Calculations on Sr2MnInSe5 (Cmc21) with HSE06 hybrid DFT yield a theoretical electronic band gap of 0.00 eV. With r2SCAN+rVV10, we obtain for Cd1 Ce1 Na2 Se4 (P2/m) an electron effective mass along [010] of 12 m_e. With DFT (PBEsol), we obtain for Ag2 F10 Mg1 Zn3 (Cm) a theoretical electronic band gap of 1.39 eV. Calculations on monoclinic zirconium oxide with r2SCAN meta-GGA yield an effective mass of electrons of 1.53 m_e. With DFT (PBEsol), we obtain for Ba1 Ga4 In4 Sr3 (Pm) a lowest Γ-point phonon frequency excluding acoustic modes (imaginary reported as negative) of 59.82 1/cm. With isotropic Eliashberg theory in r2SCAN, we obtain for Ti2Pt9Sn (P-3m1) a T_c (iso. Eliashberg, r2SCAN) of 0.0 K. Calculations on Ag3 Bi1 O4 (I-42m) with DFT (PBEsol) yield a V/N of 16.8 A^3/atom. With r2SCAN+rVV10, we obtain for Fd-3m La2Zr2O7(110) on F-43m GaP(110) an ideal work of separation of 0.89 J/m², a shortest distance across the interface of 1.92 Å and an interface dipole of -1.74 eV. Calculations on C16H14S4 (P21/c) with r2SCAN+rVV10 yield a V/N of 10.8 A^3/atom. With r2SCAN+rVV10, we obtain for Cl6 K1 Mg1 Ru1 (P312) a V/N of 26.0 A^3/atom. Calculations on O6 Sb1 Sc1 Ta1 (P42nm) with r2SCAN meta-GGA yield an ε_2^inter(0.5 eV) of 17, an ε_2^inter(0.75 eV) of 5.6, an ε_2^inter(1 eV) of 0.93, an ε_2^inter(1.25 eV) of 0.00, an ε_2^inter(1.5 eV) of 0.01 and an ε_2^inter(2 eV) of 3.9. Calculations on Bi1 Cu1 Sn1 (P63mc) (under an applied pressure of 4 GPa) with r2SCAN meta-GGA yield a lowest Γ-point phonon frequency excluding acoustic modes (imaginary reported as negative) of 37.06 1/cm. Calculations on hydrated lime (C2/c) with r2SCAN meta-GGA yield a phonon contribution to the Helmholtz free energy (T = 50 K) of 154 meV atom⁻¹, a phonon contribution to the Helmholtz free energy (T = 100 K) of 153 meV atom⁻¹, a phonon contribution to the Helmholtz free energy (T = 200 K) of 146 meV atom⁻¹, a phonon contribution to the Helmholtz free energy (T = 298 K) of 132 meV atom⁻¹, a phonon contribution to the Helmholtz free energy (T = 600 K) of 61 meV atom⁻¹ and a phonon contribution to the Helmholtz free energy (T = 1000 K) of -82 meV atom⁻¹. Calculations on BaSnN2 (I-42d) with HSE06 hybrid DFT yield a theoretical smallest valence-to-conduction band separation at the same k-point of 2.51 eV, a theoretical SOC-corrected band gap of 2.51 eV and a theoretical lowest direct energy gap with spin–orbit effects of 2.51 eV. With r2SCAN with HSE06 band edges, we obtain for fluorine replacing oxygen (F_O) in T-yttrium orthotantalate (I41/a) (under the most favorable growth conditions for the defect) a formation energy at the VBM for charge state +1 of -3.33 eV and a formation energy at the VBM for charge state 0 of 1.59 eV. Calculations on mobile holes (h⁺) in Cl1 Hg2 P3 (C2/c) with HSE06 with spin–orbit coupling yield a largest ratio of power factor to scattering time at 300 K of 6.8 ×10¹⁰ W/(m K² s), a largest ratio of power factor to scattering time at 600 K of 19 ×10¹⁰ W/(m K² s) and a largest ratio of power factor to scattering time at 900 K of 33 ×10¹⁰ W/(m K² s). Calculations on Mg1 Ru1 Sn1 (Imma) with r2SCAN meta-GGA yield a shortest Mg–Ru distance of 2.70 Å and a shortest Ru–Sn distance of 2.70 Å. With r2SCAN meta-GGA, we obtain for Be1 F4 H4 Li1 N1 (Pna21) (remark: signs depend on the cell's orientation) an ionic contribution to the clamped EO tensor element r42 of 1.56 pm/V, an ionic contribution to the clamped EO tensor element r23 of 0.75 pm/V, an ionic contribution to the clamped EO tensor element r13 of -0.58 pm/V, an ionic contribution to the clamped EO tensor element r33 of 0.01 pm/V and an ionic contribution to the clamped EO tensor element r51 of 0.00 pm/V. Calculations on CrNpOSe2 (C2/m) with r2SCAN meta-GGA yield a 3d orbital population per Cr atom (occupied states) of 4.5, a centroid of the occupied Cr 3d PDOS (E_F = 0) of -2.75 eV, a 6d orbital population per Np atom (occupied states) of 1.4, a centroid of the occupied Np 6d PDOS (E_F = 0) of -4.33 eV, a 5f orbital population per Np atom (occupied states) of 4.2 and a centroid of the occupied Np 5f PDOS (E_F = 0) of -0.53 eV. Calculations on Ag1 Co1 Ir1 Ni1 (Pmm2) (uniaxial [010] strain of -0.5%) with r2SCAN meta-GGA yield a cell parameter a of 2.714 Å, a length of lattice vector b of 4.195 Å, a c lattice constant of 4.802 Å, a calculated density of 12.69 g/cm3, a mean nearest-neighbor separation of 2.546 Å and a shortest Ni nearest-neighbour distance of 2.476 Å. With SG4, we obtain for Al1 Bi1 Cs1 H1 (P3m1) an enthalpy of formation of -0.20 eV/atom. With r2SCAN+U, we obtain for Ca1 Co2 O10 P2 (Fddd) a N(E_F) of 0.21 per eV per atom. Calculations on Cmc21 BaMgF4(010) on Pnma LaYO3(100) with r2SCAN+rVV10 yield an ideal work of separation of 1.02 J/m², a shortest distance across the interface of 2.49 Å and an interface dipole of -0.119 eV. With r2SCAN meta-GGA, we obtain for Al1 Hf1 Zn1 Zr1 (I-4m2) an energy width ΔE of the hyperbolic window of 0.00 eV and a mean ε2 over 800–2500 nm (interband only, no Drude term) of 35.